Calculated properties

| Compound | Symmetry | Theory | Result |
|---|---|---|---|
| Co2DySi2 | No. 139 | r²SCAN | rms displacement at 298 K (Dy, c) 0.071 Å; rms displacement at 298 K (Dy, perpendicular to c) 0.062 Å; rms displacement at 298 K (Co, c) 0.064 Å; rms displacement at 298 K (Co, perpendicular to c) 0.057 Å; rms displacement at 298 K (Si, c) 0.065 Å; rms displacement at 298 K (Si, perpendicular to c) 0.062 Å |
| CaRh$_6$As$_4$ (calcium rhodium arsenide) | P$\bar{6}$m2 | r²SCAN | rms displacement at 298 K (Ca, c) 0.077 Å; rms displacement at 298 K (Ca, perpendicular to c) 0.093 Å; rms displacement at 298 K (Rh, c) 0.081 Å; rms displacement at 298 K (Rh, perpendicular to c) 0.072 Å; rms displacement at 298 K (As, c) 0.070 Å; rms displacement at 298 K (As, perpendicular to c) 0.067 Å |
| Li5Pt2H9 | I4/mcm | r²SCAN | rms displacement at 298 K (Li, c) 0.136 Å; rms displacement at 298 K (Li, perpendicular to c) 0.189 Å; rms displacement at 298 K (Pt, c) 0.086 Å; rms displacement at 298 K (Pt, perpendicular to c) 0.104 Å; rms displacement at 298 K (H, c) 0.176 Å; rms displacement at 298 K (H, perpendicular to c) 0.193 Å |
| Ba$_3$ZnON$_2$ | P4/mmm | r²SCAN | rms displacement at 298 K (Ba, c) 0.097 Å; rms displacement at 298 K (Ba, perpendicular to c) 0.104 Å; rms displacement at 298 K (Zn, c) 0.103 Å; rms displacement at 298 K (Zn, perpendicular to c) 0.099 Å; rms displacement at 298 K (O, c) 0.104 Å; rms displacement at 298 K (O, perpendicular to c) 0.166 Å |
| Cu$_2$MgGeTe$_4$ | I$\bar{4}$2m | r2SCAN+rVV10 | rms displacement at 298 K (Te, c) 0.112 Å; rms displacement at 298 K (Te, perpendicular to c) 0.113 Å |
| RbMnF4·H2O | C2/c | r2SCAN+U | rms displacement at 298 K (Rb, a) 0.155 Å; rms displacement at 298 K (Rb, b) 0.152 Å; rms displacement at 298 K (Rb, c) 0.167 Å; rms displacement at 298 K (Mn, a) 0.104 Å; rms displacement at 298 K (Mn, b) 0.119 Å; rms displacement at 298 K (Mn, c) 0.127 Å |
| BeP$_2$N$_4$ | R$\bar{3}$ | r²SCAN | rms displacement at 298 K (Be, c) 0.063 Å; rms displacement at 298 K (Be, perpendicular to c) 0.068 Å; rms displacement at 298 K (P, c) 0.045 Å; rms displacement at 298 K (P, perpendicular to c) 0.047 Å; rms displacement at 298 K (N, c) 0.055 Å; rms displacement at 298 K (N, perpendicular to c) 0.060 Å |
| rooseveltite (BiAsO$_4$) | - | r²SCAN | rms displacement at 298 K (O, a) 0.100 Å; rms displacement at 298 K (O, b) 0.109 Å; rms displacement at 298 K (O, c) 0.104 Å |
| Ca$_2$TiSnSi$_2$O$_{10}$ | P$\bar{1}$ | r²SCAN | rms displacement at 298 K (Ca, a) 0.091 Å; rms displacement at 298 K (Ca, b) 0.082 Å; rms displacement at 298 K (Ca, c) 0.174 Å; rms displacement at 298 K (Ti, a) 0.069 Å; rms displacement at 298 K (Ti, b) 0.065 Å; rms displacement at 298 K (Ti, c) 0.059 Å |
| Li4Ca(BO3)2 | Pnnm | r²SCAN | rms displacement at 298 K (B, a) 0.080 Å; rms displacement at 298 K (B, b) 0.080 Å; rms displacement at 298 K (B, c) 0.084 Å; rms displacement at 298 K (O, a) 0.087 Å; rms displacement at 298 K (O, b) 0.089 Å; rms displacement at 298 K (O, c) 0.103 Å |
| Th(AsO$_4$)F | C2/m | r²SCAN | rms displacement at 298 K (Th, a) 0.076 Å; rms displacement at 298 K (Th, b) 0.072 Å; rms displacement at 298 K (Th, c) 0.073 Å; rms displacement at 298 K (As, a) 0.076 Å; rms displacement at 298 K (As, b) 0.079 Å; rms displacement at 298 K (As, c) 0.068 Å |
| CaFe2PN | Cmcm | r²SCAN | rms displacement at 298 K (Ca, a) 0.070 Å; rms displacement at 298 K (Ca, b) 0.072 Å; rms displacement at 298 K (Ca, c) 0.071 Å; rms displacement at 298 K (Fe, a) 0.075 Å; rms displacement at 298 K (Fe, b) 0.061 Å; rms displacement at 298 K (Fe, c) 0.063 Å |
| Ba$_2$Sr$_2$BiSbO | I4mm | r2SCAN+rVV10 | rms displacement at 298 K (Sb, c) 0.097 Å; rms displacement at 298 K (Sb, perpendicular to c) 0.100 Å; rms displacement at 298 K (O, c) 0.179 Å; rms displacement at 298 K (O, perpendicular to c) 0.092 Å |
| BaSr$_3$O$_4$ (barium strontium oxide) | Cmmm | r²SCAN | rms displacement at 298 K (O, a) 0.095 Å; rms displacement at 298 K (O, b) 0.097 Å; rms displacement at 298 K (O, c) 0.095 Å |
| Cu$_2$HgSiTe$_2$Se$_2$ | C2 | r2SCAN+rVV10 | rms displacement at 298 K (Si, a) 0.098 Å; rms displacement at 298 K (Si, b) 0.101 Å; rms displacement at 298 K (Si, c) 0.100 Å; rms displacement at 298 K (Te, a) 0.114 Å; rms displacement at 298 K (Te, b) 0.109 Å; rms displacement at 298 K (Te, c) 0.107 Å |
| CdSiSb$_2$ | I$\bar{4}$2d | r2SCAN+rVV10 | rms displacement at 298 K (Cd, c) 0.146 Å; rms displacement at 298 K (Cd, perpendicular to c) 0.138 Å; rms displacement at 298 K (Si, c) 0.104 Å; rms displacement at 298 K (Si, perpendicular to c) 0.108 Å; rms displacement at 298 K (Sb, c) 0.117 Å; rms displacement at 298 K (Sb, perpendicular to c) 0.110 Å |
| BaNi$_2$(PO$_4$)$_2$ | R$\bar{3}$ | r2SCAN+U | rms displacement at 298 K (O, c) 0.092 Å; rms displacement at 298 K (O, perpendicular to c) 0.079 Å |
| MgCo$_2$V$_2$O$_8$ (magnesium cobalt vanadium oxide) | C2/m | r2SCAN+U | rms displacement at 298 K (Mg, a) 0.079 Å; rms displacement at 298 K (Mg, b) 0.077 Å; rms displacement at 298 K (Mg, c) 0.090 Å; rms displacement at 298 K (Co, a) 0.087 Å; rms displacement at 298 K (Co, b) 0.069 Å; rms displacement at 298 K (Co, c) 0.077 Å |
| Ca$_2$Sb (calcium antimonide) | I4/mmm | r2SCAN+rVV10 | rms displacement at 298 K (Ca, c) 0.104 Å; rms displacement at 298 K (Ca, perpendicular to c) 0.113 Å; rms displacement at 298 K (Sb, c) 0.086 Å; rms displacement at 298 K (Sb, perpendicular to c) 0.101 Å |
| MnRhAs (manganese rhodium arsenide) | P$\bar{6}$2m | r²SCAN | rms displacement at 298 K (Mn, c) 0.087 Å; rms displacement at 298 K (Mn, perpendicular to c) 0.101 Å; rms displacement at 298 K (Rh, c) 0.097 Å; rms displacement at 298 K (Rh, perpendicular to c) 0.076 Å; rms displacement at 298 K (As, c) 0.081 Å; rms displacement at 298 K (As, perpendicular to c) 0.077 Å |
| K3VO3S | P21/m | r²SCAN | rms displacement at 298 K (O, a) 0.159 Å; rms displacement at 298 K (O, b) 0.143 Å; rms displacement at 298 K (O, c) 0.157 Å; rms displacement at 298 K (S, a) 0.133 Å; rms displacement at 298 K (S, b) 0.159 Å; rms displacement at 298 K (S, c) 0.117 Å |
| Pu(SeO$_3$)$_2$ | P2$_1$/c | r²SCAN | rms displacement at 298 K (O, a) 0.112 Å; rms displacement at 298 K (O, b) 0.117 Å; rms displacement at 298 K (O, c) 0.133 Å |
| TlHP$_2$O$_7$ | P2$_1$/c | r²SCAN | rms displacement at 298 K (Tl, a) 0.100 Å; rms displacement at 298 K (Tl, b) 0.082 Å; rms displacement at 298 K (Tl, c) 0.098 Å; rms displacement at 298 K (H, a) 0.215 Å; rms displacement at 298 K (H, b) 0.169 Å; rms displacement at 298 K (H, c) 0.260 Å |
| K$_2$MnS$_2$ (potassium manganese sulfide) | Ibam | r2SCAN+rVV10 | rms displacement at 298 K (K, a) 0.153 Å; rms displacement at 298 K (K, b) 0.149 Å; rms displacement at 298 K (K, c) 0.141 Å; rms displacement at 298 K (Mn, a) 0.119 Å; rms displacement at 298 K (Mn, b) 0.126 Å; rms displacement at 298 K (Mn, c) 0.108 Å |